{"formula": "a-In₂O₃-Ga₂O₃-SnO₂ (molar ratio 67:21.7:11.3)", "xc": "r²SCAN with HSE06's shift", "remark": "a learned potential made the glass", "refractive index at a wavelength of 633 nm": 2.091}
{"formula": "a-In₂O₃–Ga₂O₃–SnO₂–ZnO (41.6 mol% In₂O₃, 18.4 mol% Ga₂O₃, 30.4 mol% SnO₂, 9.6 mol% ZnO)", "xc": "r²SCAN with HSE06's shift", "remark": "a learned potential made the glass", "refractive index at a wavelength of 633 nm": 2.068}
{"formula": "amorphous Zn40Si36B24 oxide", "xc": "r²SCAN with HSE06's shift", "remark": "a learned potential made the glass", "refractive index at a wavelength of 633 nm": 1.609}
{"formula": "a-Ga₂O₃–SnO₂ (77 mol% Ga₂O₃, 23 mol% SnO₂)", "xc": "r²SCAN with HSE06's shift", "remark": "a learned potential made the glass", "refractive index at a wavelength of 633 nm": 1.923}
{"formula": "a-H₁₀N₂₃Si₆₇ (2.348 g/cm3)", "xc": "r²SCAN with HSE06's shift", "remark": "a learned potential made the glass; this method failed a lab check: refractive index", "refractive index at a wavelength of 633 nm": 3.421}
{"formula": "a-ZnO–Ga₂O₃–SnO₂ (58.3 mol% ZnO, 19 mol% Ga₂O₃, 22.6 mol% SnO₂)", "xc": "r²SCAN with HSE06's shift", "remark": "a learned potential made the glass", "refractive index at a wavelength of 633 nm": 2.001}
{"formula": "a-In₂O₃–SnO₂–Ga₂O₃–ZnO (22.1 mol% In₂O₃, 41.4 mol% SnO₂, 15.9 mol% Ga₂O₃, 20.7 mol% ZnO)", "xc": "r²SCAN with HSE06's shift", "remark": "a learned potential made the glass", "refractive index at a wavelength of 633 nm": 2.061}
{"formula": "a-In₂O₃-ZnO-Ga₂O₃ (molar ratio 27.9:52.9:19.1)", "xc": "r²SCAN with HSE06's shift", "remark": "a learned potential made the glass", "refractive index at a wavelength of 633 nm": 2.054}
{"formula": "amorphous B72Si20C8 at 2.234 g/cm³", "xc": "r²SCAN with HSE06's shift", "remark": "a learned potential made the glass; this method failed a lab check: refractive index", "refractive index at a wavelength of 633 nm": 3.300}
{"formula": "a-ZnO–SnO₂–MgO (40 mol% ZnO, 39 mol% SnO₂, 21 mol% MgO)", "xc": "r²SCAN with HSE06's shift", "remark": "a learned potential made the glass", "refractive index at a wavelength of 633 nm": 1.991}